Simulation summary

h-FeLuO3 (P6_3cm) / r2SCAN+U shifted to the HSE06 gap / direct-transition absorption onset at α = 1 × 10⁴ cm⁻¹ 3.05 eV / calculated onset–gap separation (E_onset − E_gap) 0.03 eV / direct-transition absorption onset at α = 10 × 10⁴ cm⁻¹ 4.14 eV / linear absorption coefficient (direct transitions, 589 nm) 0.00 per μm / photovoltaic efficiency limit of a 0.5 μm film from direct optical transitions 3.9 %
Be19N10O2Si (P6_3/mmc) / SCAN / crystallographic density Dx 2.70 g/cm^3
Au9Bi2La (R-3m) / r²SCAN / unscreened plasma energy of the conduction electrons 3.16 eV / smallest eigenvalue of the unscreened plasma frequency tensor 2.84 eV / lowest plasmon excitation energy 11.01 eV / opaque-surface solar absorptance α_sol 41 % / fraction of daylight transmitted by a 10-nm-thick film 23 % / bandwidth of hyperbolic dispersion 0.00 eV
As2NiY6 (P-62m) / r²SCAN / d ln M/d ln V 0.21 / K 68.1 GPa
CdHgMgTe3 (P3m1) / r²SCAN / unit-cell parameter a 4.625 angstrom / c-axis lattice parameter 22.59 angstrom
Mn3Na3NiS8 (R-3m) / r²SCAN / saturation magnetization 0.11 T / spin polarization P at the Fermi energy 10 %
CaCu2Ni (R-3m) / r²SCAN / imaginary dielectric function ε2 (interband only) at 3 eV 9.0 / imaginary dielectric function ε2 (interband only) at 5 eV 4.7
B2CaO4 (Cccm) / GGA-PBEsol / calculated smallest valence-to-conduction band gap at the same k-point 5.623 eV
Mg2O4V (I4_1/amd) / r2SCAN+U / magnetic Curie temperature 3.0 K / magnetic transition temperature from mean-field theory (MFT) 4.0 K / ΘCW 4.0 K / magnon energy bandwidth 4.5 meV / Dsw 6.8 meV Å² / exchange stiffness constant 0.04 pJ/m
Al3AsNP (Imm2), -0.5% axial strain in the [010] direction / GGA-PBEsol / calculated smallest valence-to-conduction band gap at the same k-point 0.407 eV
Mn2Pd8Bi (C2/m) / r²SCAN / mean atomic volume 15.7 A^3/atom
GeSbZr (P4/nmm) / r2SCAN+rVV10 / magnetization M 0.00 μ_B/atom
Br5CaCsMn (C2/c) / r2SCAN+U+rVV10 / formation energy relative to the convex hull 67 meV per atom / crystallographic density Dx 3.56 g/cm^3
Pr4Ru3Rh12Hg9B8 (C2/m) / r²SCAN / area-weighted mean surface energy from the Wulff construction 0.86 J/m2 / dominant facet family's share of the equilibrium crystal shape (ECS) area 56 % / Wulff shape flatness 2.57 / particle elongation (Gibbs–Wulff construction) 1.02 / particle sphericity from the Wulff construction 0.77 / formation energy E_f of 5 nm NPs -0.346 eV atom⁻¹
AuF6Sn (P-1) / r2SCAN+rVV10 / electron effective mass 40.00 m₀
HoNaO7P2 (P2_1/c) / r²SCAN / minimum P–O interatomic distance 1.50 angstrom / minimum Ho–O interatomic distance 2.17 angstrom / minimum Na–O interatomic distance 2.41 angstrom
DyNi4As2 (P42/mnm) / r²SCAN / CIELAB lightness 75 / CIELAB a* (+ red, − green) 3 / b* value 5 / CIELAB chroma C* 6
R-3m Pt2Te3(0001) on Pnma BaCl2(001) / r2SCAN+rVV10 (remark: this method failed a lab check: work of separation) / work of separation W_sep 0.26 J/m2
Br2CuF2K2 (C2/m) / HSE / maximum site-projected spin moment 0.767 μB
Nb2Ag (P4/nmm) / GGA-PBEsol / bulk modulus K 169 GPa
CuNi2Zn8 (C2/m) / r²SCAN / ratio of absorption cross-section to particle volume for a small sphere suspended in water at wavelengths of 400 to 700 nm 14 μm²/μm³ / ratio of absorption cross-section to particle volume for a small sphere suspended in water at wavelengths of 700 to 1350 nm 4.4 μm²/μm³
K2P2S6 (Immm) / r2SCAN+rVV10 / me*[001] 0.53 m₀ / conduction-band effective mass along a 0.61 m₀ / conduction-band effective mass along b 2.3 m₀
CuGaPd2Sc4 (R-3m), (0001)-oriented surface, terminated by a half-occupied layer of Cu over Sc / r²SCAN / surface formation energy 1.47 J/m2
Cl9Nb2Rb5S4 (Immm) / r2SCAN+rVV10 / mean atomic volume 27.2 A^3/atom